Task: estimate the r2SCAN + spin-orbit coupling result for n-type carriers in CH4CsN3 [Pnma].
Answer: Seebeck coefficient S at T = 300 K and doping concentration 1e+18 cm⁻³ -703 μV/K, Seebeck coefficient S at T = 300 K and doping concentration 1e+19 cm⁻³ -504 μV/K, Seebeck coefficient S at T = 300 K and doping concentration 1e+20 cm⁻³ -306 μV/K and Seebeck coefficient S at T = 300 K and doping concentration 1e+21 cm⁻³ -108 μV/K